Formula, Space group, Functional, Result
SmAl2C2, P6_3/mmc, "r2SCAN, from the optical spectrum", plasma energy of the free electrons 1.58 eV
SrCa7Mn7TiO24, R3m, r2SCAN+U, mean Bader charge (Sr) 1.62 e; mean Bader charge (Ca) 1.63 e; mean Bader charge (Mn) 2.05 e; mean Bader charge (Ti) 2.37 e; mean Bader charge (O) -1.24 e
RaFeO3, R3m, hybrid DFT (HSE06), theoretical band gap 2.00 eV
Ti(SO4)2, R3, DFT (r2SCAN), electron mass (in the ab plane) 28 m_e; electron mass (along c) 13 m_e